DFT results

Q: What does r2SCAN meta-GGA give for ScHf2Ti3N6 (space group C2/m)?
A: The principal component of the electric field gradient at the scandium site is -0.12 ×10²¹ V/m², the quadrupole asymmetry parameter for scandium is 0.30, the Sc NQCC (absolute value) is 0.638 MHz, the highest Sc NQR frequency is 0.135 MHz, the principal component of the electric field gradient at the hafnium site is -0.72 ×10²¹ V/m² and the quadrupole asymmetry parameter for hafnium is 0.14.

Q: What does r2SCAN meta-GGA give for FeB-type YCu (space group Pnma)?
A: The principal component of the electric field gradient at the yttrium site is 5.68 ×10²¹ V/m², the quadrupole asymmetry parameter for yttrium is 0.30, the principal component of the electric field gradient at the copper site is -5.93 ×10²¹ V/m², the quadrupole asymmetry parameter for copper is 0.22, the Cu NQCC (absolute value) is 31.5 MHz and the highest Cu NQR frequency is 15.9 MHz.

Task: estimate the r2SCAN+rVV10 result for orthorhombic BiSbSe3 (space group #62).
Answer: principal component of the electric field gradient at the bismuth site 11.2 ×10²¹ V/m², quadrupole asymmetry parameter for bismuth 0.47, Bi NQCC (absolute value) 114 MHz, highest Bi NQR frequency 18.7 MHz, principal component of the electric field gradient at the antimony site -19.1 ×10²¹ V/m² and quadrupole asymmetry parameter for antimony 0.01

Q: What does r2SCAN meta-GGA give for tetragonal nickel platinum germanide Ni2PtGe (space group #140)?
A: The principal component of the electric field gradient at the nickel site is -4.41 ×10²¹ V/m², the quadrupole asymmetry parameter for nickel is 0.21, the Ni NQCC (absolute value) is 17.3 MHz, the highest Ni NQR frequency is 8.71 MHz, the principal component of the electric field gradient at the germanium site is -3.52 ×10²¹ V/m² and the quadrupole asymmetry parameter for germanium is 0.00.

Task: estimate the r2SCAN+U result for Li6CuCl8 (space group I4/mmm).
Answer: principal component of the electric field gradient at the copper site -19.0 ×10²¹ V/m², quadrupole asymmetry parameter for copper 0.00, Cu NQCC (absolute value) 101 MHz and highest Cu NQR frequency 50.5 MHz

Q: What does r2SCAN meta-GGA give for monoclinic intermetallic Fe2IrPd2Pt2 (space group #12)?
A: The principal component of the electric field gradient at the iron site is 0.57 ×10²¹ V/m², the quadrupole asymmetry parameter for iron is 0.59, the principal component of the electric field gradient at the palladium site is 2.93 ×10²¹ V/m², the quadrupole asymmetry parameter for palladium is 0.95, the Pd NQCC (absolute value) is 46.7 MHz and the highest Pd NQR frequency is 12.5 MHz.

Task: estimate the r2SCAN meta-GGA result for LaRhGe2Si (space group I4mm).
Answer: principal component of the electric field gradient at the germanium site 13.9 ×10²¹ V/m², quadrupole asymmetry parameter for germanium 0.10, Ge NQCC (absolute value) 66.0 MHz, highest Ge NQR frequency 11.0 MHz, principal component of the electric field gradient at the silicon site -3.39 ×10²¹ V/m² and quadrupole asymmetry parameter for silicon 0.00

Q: What does r2SCAN+rVV10 give for FrBaPSe4 (space group P21/m)?
A: The principal component of the electric field gradient at the francium site is -16.1 ×10²¹ V/m², the quadrupole asymmetry parameter for francium is 0.56, the principal component of the electric field gradient at the barium site is -6.16 ×10²¹ V/m², the quadrupole asymmetry parameter for barium is 0.50, the Ba NQCC (absolute value) is 35.2 MHz and the highest Ba NQR frequency is 18.3 MHz.

Q: What does r2SCAN+rVV10 give for USbTe (space group P4/nmm)?
A: The principal component of the electric field gradient at the antimony site is -39.8 ×10²¹ V/m², the quadrupole asymmetry parameter for antimony is 0.00, the Sb NQCC (absolute value) is 522 MHz, the highest Sb NQR frequency is 157 MHz, the principal component of the electric field gradient at the tellurium site is -4.36 ×10²¹ V/m² and the quadrupole asymmetry parameter for tellurium is 0.00.

Task: estimate the r2SCAN meta-GGA result for tetragonal cesium magnesium hydride Cs3Mg2H7 (space group #139).
Answer: principal component of the electric field gradient at the magnesium site -1.12 ×10²¹ V/m², quadrupole asymmetry parameter for magnesium 0.00, Mg NQCC (absolute value) 5.39 MHz and highest Mg NQR frequency 1.62 MHz

Q: What does r2SCAN meta-GGA give for NdCuO2 (space group R-3m)?
A: The principal component of the electric field gradient at the copper site is -9.28 ×10²¹ V/m², the quadrupole asymmetry parameter for copper is 0.00, the Cu NQCC (absolute value) is 49.3 MHz, the highest Cu NQR frequency is 24.7 MHz, the principal component of the electric field gradient at the oxygen site is 4.88 ×10²¹ V/m² and the quadrupole asymmetry parameter for oxygen is 0.00.

Q: What does r2SCAN meta-GGA give for trigonal CInNSc3 (space group #164)?
A: The principal component of the electric field gradient at the indium site is -28.8 ×10²¹ V/m², the quadrupole asymmetry parameter for indium is 0.00, the In NQCC (absolute value) is 538 MHz, the highest In NQR frequency is 89.7 MHz, the principal component of the electric field gradient at the carbon site is -0.04 ×10²¹ V/m² and the quadrupole asymmetry parameter for carbon is 0.00.

Q: What does r2SCAN meta-GGA give for tetragonal strontium platinum gallium silicide Sr2Pt4GaSi3 (space group #115)?
A: The principal component of the electric field gradient at the strontium site is 2.45 ×10²¹ V/m², the quadrupole asymmetry parameter for strontium is 0.06, the Sr NQCC (absolute value) is 18.1 MHz, the highest Sr NQR frequency is 3.01 MHz, the principal component of the electric field gradient at the gallium site is -2.16 ×10²¹ V/m² and the quadrupole asymmetry parameter for gallium is 0.00.

Q: What does r2SCAN meta-GGA give for Hf8Co2Pt (space group C2/m)?
A: The principal component of the electric field gradient at the cobalt site is 3.02 ×10²¹ V/m², the quadrupole asymmetry parameter for cobalt is 0.82, the Co NQCC (absolute value) is 30.7 MHz and the highest Co NQR frequency is 6.09 MHz.

Task: estimate the r2SCAN meta-GGA result for tetragonal intermetallic CrFe4Al3 (space group #123).
Answer: principal component of the electric field gradient at the chromium site 0.76 ×10²¹ V/m², quadrupole asymmetry parameter for chromium 0.00, Cr NQCC (absolute value) 2.75 MHz and highest Cr NQR frequency 1.37 MHz

Task: estimate the r2SCAN+U result for monoclinic FeMgO6Si2 (space group #15).
Answer: principal component of the electric field gradient at the silicon site -3.83 ×10²¹ V/m² and quadrupole asymmetry parameter for silicon 0.44

Q: What does r2SCAN meta-GGA give for orthorhombic intermetallic V14WAl (space group #65)?
A: The principal component of the electric field gradient at the tungsten site is 14.6 ×10²¹ V/m², the quadrupole asymmetry parameter for tungsten is 0.45, the principal component of the electric field gradient at the aluminum site is -0.47 ×10²¹ V/m², the quadrupole asymmetry parameter for aluminum is 0.01, the Al NQCC (absolute value) is 1.68 MHz and the highest Al NQR frequency is 0.505 MHz.

Task: estimate the r2SCAN+rVV10 result for monoclinic sodium manganese protactinium telluride Na3Mn2PaTe6 (space group #12).
Answer: principal component of the electric field gradient at the manganese site 0.148 ×10²¹ V/m², quadrupole asymmetry parameter for manganese 0.47, Mn NQCC (absolute value) 1.18 MHz and highest Mn NQR frequency 0.340 MHz

Task: estimate the r2SCAN+U result for monoclinic rubidium calcium neptunium bromide RbCa2NpBr8 (space group #10).
Answer: principal component of the electric field gradient at the rubidium site -1.62 ×10²¹ V/m², quadrupole asymmetry parameter for rubidium 0.80, Rb NQCC (absolute value) 5.24 MHz, highest Rb NQR frequency 2.89 MHz, principal component of the electric field gradient at the calcium site 1.05 ×10²¹ V/m² and quadrupole asymmetry parameter for calcium 0.62

Q: What does r2SCAN meta-GGA give for tetragonal intermetallic Zr2Ni2Bi (space group #127)?
A: The principal component of the electric field gradient at the zirconium site is -9.73 ×10²¹ V/m², the quadrupole asymmetry parameter for zirconium is 0.68, the Zr NQCC (absolute value) is 41.4 MHz, the highest Zr NQR frequency is 11.5 MHz, the principal component of the electric field gradient at the nickel site is 3.05 ×10²¹ V/m² and the quadrupole asymmetry parameter for nickel is 0.60.

Q: What does r2SCAN+rVV10 give for NaAgSn2Br6 (space group R3)?
A: The principal component of the electric field gradient at the sodium site is 0.21 ×10²¹ V/m², the quadrupole asymmetry parameter for sodium is 0.00, the Na NQCC (absolute value) is 0.529 MHz, the highest Na NQR frequency is 0.264 MHz, the principal component of the electric field gradient at the silver site is 2.09 ×10²¹ V/m² and the quadrupole asymmetry parameter for silver is 0.00.

Task: estimate the r2SCAN+rVV10 result for Rb2MnU2S6 (space group C2/m).
Answer: principal component of the electric field gradient at the rubidium site -6.36 ×10²¹ V/m², quadrupole asymmetry parameter for rubidium 0.08, Rb NQCC (absolute value) 20.5 MHz, highest Rb NQR frequency 10.3 MHz, principal component of the electric field gradient at the manganese site 1.60 ×10²¹ V/m² and quadrupole asymmetry parameter for manganese 0.94

Q: What does r2SCAN meta-GGA give for orthorhombic yttrium magnesium gallium sulfide YMgGaS4 (space group #74)?
A: The principal component of the electric field gradient at the yttrium site is 3.38 ×10²¹ V/m², the quadrupole asymmetry parameter for yttrium is 0.14, the principal component of the electric field gradient at the magnesium site is 0.51 ×10²¹ V/m², the quadrupole asymmetry parameter for magnesium is 0.03, the Mg NQCC (absolute value) is 2.43 MHz and the highest Mg NQR frequency is 0.730 MHz.

Task: estimate the r2SCAN meta-GGA result for monoclinic lanthanum ruthenium telluride La6Ru3Te (space group #11).
Answer: principal component of the electric field gradient at the tellurium site -2.74 ×10²¹ V/m² and quadrupole asymmetry parameter for tellurium 0.04